formula  symmetry  functional  remark  bulk-to-shear modulus ratio  longitudinal elastic wave velocity (vl) [km s⁻¹]  shear wave velocity [km s⁻¹]  average elastic wave velocity vm [km s⁻¹]  TD [K]  minimum phonon thermal conductivity [W/(m·K)]
AuAsS  Pca21  r²SCAN+rVV10  -  2.22  3.12  1.65  1.85  197  0.46
BaEr2O4  Pnma  r²SCAN  -  1.94  5.17  2.86  3.18  383  0.99
RuAsP  Pmn2₁, #31  r²SCAN  -  1.35  7.00  4.28  4.72  561  1.4
Ba₄Mn₃ZrO₁₂  R3̄m, #166  r²SCAN+U  -  2.00  6.01  3.29  3.67  460  1.2
La₆Mg₂CO  Fm3̄m, #225  r²SCAN  metallic, and in good metals electrons carry most of the heat  1.70  4.26  2.44  2.71  265  0.55
Sr₂Mg₆Zn  C2/m, #12  r²SCAN  metallic, and in good metals electrons carry most of the heat  2.01  4.43  2.42  2.70  266  0.56
Sr2CuSi3  Fmmm  r²SCAN  metallic, and in good metals electrons carry most of the heat  1.23  5.92  3.70  4.07  429  0.93
Rh2VGa  P4/mmm  r²SCAN  metallic, and in good metals electrons carry most of the heat  2.12  5.99  3.22  3.60  449  1.2